Simulation summary

Ti3O5 (trititanium pentaoxide) (C2/c) by r²SCAN+U -> magnetic moment 0.00 μB per formula unit
GdCuAs2 (P4/nmm) by PBE (remark: other calculations of this phase find no net moment) -> total magnetic moment 6.93 μB/formula unit
TaEu2K3O6 (C2/m) by r2SCAN -> total spin moment 14.00 μB per formula unit
Fe4LaCaGe4 (P4/mmm) by HSEsol (remark: another spin order may be lower) -> magnetic moment 11.54 μB/formula unit